Within DFT-r2SCAN, gadolinium yttrium oxide (GdYO2) [R-3m] (remark: metallic, and in good metals electrons carry most of the heat) is found to have a B/G ratio of 2.15, a longitudinal wave velocity of 5.32 km s⁻¹, a transverse wave speed cT of 2.85 km s⁻¹, an average sound velocity of 3.18 km s⁻¹, a Debye temperature θD of 360 K and a minimum lattice thermal conductivity of 0.88 W/(m K).

CaCu3Zn2 [P6/mmm] was studied in DFT-r2SCAN (remark: metallic, and in good metals electrons carry most of the heat), where its B/G ratio equals 2.17, its longitudinal wave velocity equals 4.79 km s⁻¹, its transverse wave speed cT equals 2.56 km s⁻¹, its average sound velocity equals 2.86 km s⁻¹, its Debye temperature θD equals 340 K and its minimum lattice thermal conductivity equals 0.88 W/(m K).